DFT results

NaLiYb2F8 (space group Cmcm, orthorhombic) by r²SCAN → distance to the valence top of the other spin 1.00 eV
KGdBeF6 (space group P21/m, monoclinic) by r²SCAN → distance to the valence top of the other spin 0.29 eV